Task: estimate the r²SCAN and r²SCAN+rVV10 result for C₈H₄O₄Sn (C2, no. 5) (remark: signs depend on the cell's orientation).
Answer: electro-optical coefficient r61 3.07 pm/V, electro-optical coefficient r41 -1.89 pm/V, electro-optical coefficient r12 1.08 pm/V, electro-optical coefficient r52 -1.07 pm/V, electro-optical coefficient r32 -0.63 pm/V and electro-optical coefficient r43 -0.56 pm/V